Simulation summary

According to r2SCAN, hexagonal Rh19Ca5P12 (P-62m, No. 189) has a perceptual lightness L* of 77, a redness (a*) of 1, a b* of 3 and a CIELAB chroma C* of 3.

According to r2SCAN+rVV10, C12H12AgK5N2O22S4 (P-1) has a n(K 3p) per atom summed over filled states of 6.0, a K 3p-band center vs. VBM (occupied states) of -11.61 eV, a n(Ag 4d) per atom summed over filled states of 9.9, an Ag 4d-band center vs. VBM (occupied states) of -1.40 eV, a n(C 2p) per atom summed over filled states of 2.7 and a C 2p-band center vs. VBM (occupied states) of -5.10 eV.

According to r2SCAN+rVV10, Rb3LaU2Se6 (C2/m) has an energy above the ground-state hull of 0.0 meV/atom, a cohesive energy of 4.69 eV/atom, a calculated density of 5.71 g/cm3 and a formation energy with SOC of -1.756 eV/atom.

At the r2SCAN+rVV10 level, CaMg2PdPt (Cmcm) shows a ΔE_f of -0.67 eV/atom.

According to r2SCAN+rVV10, triclinic C12H14Cl4N2Pt (P-1, No. 2) has a n(N 2p) per atom summed over filled states of 3.0, a N 2p-band center vs. VBM (occupied states) of -7.18 eV, a n(H 1s) per atom summed over filled states of 0.6, a H 1s-band center vs. VBM (occupied states) of -6.68 eV, a n(Pt 5d) per atom summed over filled states of 8.6 and a Pt 5d-band center vs. VBM (occupied states) of -1.43 eV.

According to r2SCAN, tetragonal Al3Pd4MgLa2 (P-4m2, No. 115) (remark: metallic, and in good metals electrons carry most of the heat) has a Pugh's ratio B/G of 5.99, a longitudinal wave velocity of 4.15 km s⁻¹, a transverse wave speed c_T of 1.53 km s⁻¹, a Debye velocity of 1.74 km s⁻¹, a Debye temp. of 190 K and a glass limit of κ_lat of 0.54 W m⁻¹ K⁻¹.

According to r2SCAN+rVV10, the tetragonal Zn2HgCaTe4 (1 1 0) surface (I-42m, No. 121) has a surface energy per unit area of 0.36 J m-2.

According to r2SCAN, monoclinic RhCa2SbO6 (P21/c, No. 14) has a wavenumber ν̃ of the most intense IR line of 586 cm^-1, a band strength A of the most intense IR absorption of 1288 km/mol, a total IR intensity of 7815 km/mol and a highest polar LO phonon frequency of 701 cm^-1.